Formula & Symmetry & Method & Result \\
\hline
TaCrMn & Imma & r2SCAN+rVV10 & unit cell volume (Z = 4) 162.0 Å³ \\
Zn2Cd2SSeTe2 & P-4 & MACE-MPA-0+D3(BJ) (machine-learned potential) & unit cell volume (16 atoms) 438.7 Å³; volume per atom 27.42 Å³ \\
Ag3SbO4 & P-43n & r2SCAN & unit cell volume (16 atoms) 246.6 Å³ \\
HgCd3S2Se2 & P3m1 & WC & unit cell volume (8 atoms) 212.7 Å³ \\
Hf2NbTiN2 & Amm2 & OFR2 & unit cell volume (Z = 2) 167.3 Å³ \\
TiCoSi & Pnma & PBE & unit cell volume 156.8 Å³; number of formula units Z 4; volume per atom 13.07 Å³ \\
Mg2SnGeSe6 & R3 & PET-OMAD-S (machine-learned potential) & unit cell volume (hexagonal axes) 695.9 Å³; number of atoms in the cell 30 \\
GdNiC2 & Amm2 & LDA & unit cell volume (8 atoms) 94.16 Å³ \\
SrAg6Sn2 & P4/mmm & HSE06 & unit cell volume (9 atoms) 201.7 Å³ \\
Pd2Au3 & C2/m & PET-OMat-S (machine-learned potential) & unit cell volume 168.2 Å³; number of atoms in the cell 10; volume per atom 16.82 Å³ \\
La6Zn2O10(O2) & Cm & r2SCAN & unit cell volume 650.0 Å³; number of atoms in the cell 40; volume per atom 16.25 Å³ \\
Ga4SbAs3 & P-43m & LDA & unit cell volume 188.7 Å³; number of formula units Z 1; volume per atom 23.58 Å³ \\